When Ga2NP (P1, no. 1) is calculated with r²SCAN, the mean electron mass is 0.14 m_e.
When MgAs2O4 (P42/mbc) is calculated with r²SCAN, the mean electron mass is 1.10 m_e.
We ran r²SCAN on VIrSn (F-43m, no. 216) and found that its mean electron mass is 0.51 m_e.
When BaInGeH (P3m1) is calculated with HISS, the mean electron mass is 0.26 m_e.
When Nd3Tb(PO4)4 (Cm, no. 8) is calculated with r²SCAN, the mean electron mass is 2.80 m_e.
We ran GGA-PBEsol on Rb2ThSnS4 (P2/m) and found that its mean electron mass is 0.81 m_e.
We ran r²SCAN on TlPd(SO4)2 (P-1) and found that its mean electron mass is 20.00 m_e.
When AgGaSe2O8 (C2/m, no. 12) (under uniaxial strain of +2.4% in the [001] direction) is calculated with r²SCAN, the mean electron mass is 0.42 m_e.
When strontium hexafluorotitanate (Fm-3m, no. 225) is calculated with r²SCAN, the mean electron mass is 9.50 m_e.
We ran GGA-PBEsol on nickel tantalate (C2/m, no. 12) and found that its mean electron mass is 3.91 m_e.
We ran r²SCAN on HoSF (P4/nmm) and found that its mean electron mass is 0.38 m_e.
We ran r²SCAN+rVV10 on Rb3Ge2Br7 (P2_1/c, no. 14) and found that its mean electron mass is 0.85 m_e.
We ran r²SCAN on Li2MgNpS4 (P2/m) and found that its mean electron mass is 9.10 m_e.
We ran r²SCAN+U on NiCo(TeO3)2 (C2, no. 5) and found that its mean electron mass is 1.10 m_e.
We ran HSE on wurtzite GaAs (P63mc) and found that its mean electron mass is 0.06 m_e. Experiment gives GaAs (phase not stated) an electron mass of 0.067 m_e (zone centre).
When PbCd3S4 (Pm) (+0.75% biaxial strain in the (001) plane) is calculated with LAK, the mean electron mass is 0.31 m_e.
When PrCrO4 (I41/amd) is calculated with r²SCAN+U, the mean electron mass is 4.40 m_e.
We ran r²SCAN on Na2AlSi3O8(OH) (P-1) and found that its mean electron mass is 0.51 m_e.
We ran r²SCAN+U on NiPa2O6 (Pnnm, no. 58) and found that its mean electron mass is 41.00 m_e.
When Na3HO (P2_1/m, no. 11) is calculated with r²SCAN, the mean electron mass is 0.66 m_e.
We ran GGA-PBEsol on K2Li2TiTe4 (C222, no. 21) (remark: doubtful) and found that its mean electron mass is 1.23 m_e.
We ran r²SCAN+rVV10 on Rb4VSe4 (P4_2/nmc, no. 137) and found that its mean electron mass is 7.80 m_e.
We ran r²SCAN on Cu2Ga4As2Se3S (C2) (remark: doubtful: the gap is so narrow that the bands may be inverted) and found that its mean electron mass is 0.06 m_e.
When Mg6Sn2Ge (P-3m1) is calculated with r²SCAN, the mean electron mass is 0.30 m_e.